First-principles data

Q: What does r2SCANh give for Y16Zn7SnS32 [P-43m, no. 215]?
A: The cell volume V (Z = 1) is 1344 Å³.

Task: estimate the Stillinger-Weber (force field) result for Cd5Se2Te3 [R3m, no. 160].
Answer: cell volume V (hexagonal axes) 940.8 Å³ and number of formula units Z 3

Q: What does GGA-PBEsol give for W2Al2S7O [Imm2]?
A: The cell volume V is 417.7 Å³ and the number of formula units Z is 2.

Q: What does HSEsol give for Mg4Rh3Ni [R-3m, no. 166]?
A: The cell volume V (hexagonal axes) is 337.7 Å³, the number of formula units Z is 3 and the volume per atom is 14.07 Å³.

Q: What does r2SCAN+rVV10 give for TlAuCl4 [C2/c]?
A: The cell volume V (Z = 4) is 650.6 Å³.

Task: estimate the DFT-LDA result for MoSSe [P-6m2, no. 187].
Answer: cell volume V (Z = 2) 109.3 Å³

Q: What does GGA-PBEsol give for Hf2VZn [P4/mmm, no. 123]?
A: The cell volume V is 69.25 Å³, the number of formula units Z is 1 and the volume per atom is 17.31 Å³.

Q: What does r²SCAN give for Mg2InC [Cm, no. 8]?
A: The cell volume V (Z = 32) is 2511 Å³.

Q: What does PET-OMat-S (machine-learned potential) give for LuBiC3N6 [R3, no. 146]?
A: The cell volume V (hexagonal axes) is 547.9 Å³ and the number of atoms in the cell is 33.

Q: What does HSE06+D3 give for Cs2BaMg2(CO3)4 [P-3m1, no. 164]?
A: The cell volume V (21 atoms) is 287.9 Å³.

Task: estimate the r²SCAN result for In3GaPSb3 [Pmm2].
Answer: cell volume V 248.4 Å³ and number of formula units Z 1

Q: What does r²SCAN give for InGaAlAs3 [I4mm, no. 107]?
A: The cell volume V (Z = 2) is 259.4 Å³.

Q: What does r2SCAN+rVV10 give for ThMnGeO [P4/nmm, no. 129]?
A: The cell volume V is 140.0 Å³ and the number of formula units Z is 2.

Q: What does PET-OMAD-S (machine-learned potential) give for rocksalt MgS?
A: The cell volume V is 138.8 Å³, the number of atoms in the cell is 8 and the volume per atom is 17.35 Å³.

Q: What does r²SCAN give for HfZr2N4 [Pnma, no. 62]?
A: The cell volume V is 335.4 Å³ and the number of atoms in the cell is 28.

Q: What does r²SCAN give for GaSiAsSe [R3m, no. 160]?
A: The cell volume V (hexagonal axes) is 297.7 Å³ and the number of formula units Z is 3.

Q: What does GGA-PBEsol give for MgCdSTe [P3m1]?
A: The cell volume V is 113.9 Å³ and the number of formula units Z is 1.

Task: estimate the GGA-PBE result for MgHg5S3Se3 [P3m1, no. 156].
Answer: cell volume V (12 atoms) 338.0 Å³

Task: estimate the optB88-vdW result for Pb4SnSe3Te2 [R3m].
Answer: cell volume V (hexagonal axes) 980.1 Å³ and number of atoms in the cell 30

Q: What does r2SCAN+rVV10 give for Cs2RbAcBr6 [P2_1/c, no. 14]?
A: The cell volume V is 872.4 Å³, the number of formula units Z is 2 and the volume per atom is 43.62 Å³.

Task: estimate the SevenNet-0 (machine-learned potential) result for La3SeO3 [R-3, no. 148].
Answer: cell volume V (hexagonal axes) 945.1 Å³, number of atoms in the cell 42 and volume per atom 22.50 Å³

Q: What does PET-OMat-S (machine-learned potential) give for Zn3Cd2S4Te [Imm2, no. 44]?
A: The cell volume V is 484.0 Å³ and the number of formula units Z is 2.

Task: estimate the r²SCAN result for YZr2Pt9 [P4/mmm, no. 123].
Answer: cell volume V (12 atoms) 198.7 Å³

Q: What does GGA-PBEsol give for FeIr2 [Fmmm]?
A: The cell volume V (Z = 4) is 156.4 Å³ and the volume per atom is 13.04 Å³.